Calculations on monoclinic Nb6SiC3 [P21/m] with DFT-r2SCAN yield a width of the hyperbolic energy window of 0.00 eV, a CIELAB chroma C*ab of 4, a L* of 78, an a* (CIE 1976 L*a*b*) of -1, a yellowness (b*) of 4 and a smallest principal plasma frequency ħω_p of 2.05 eV.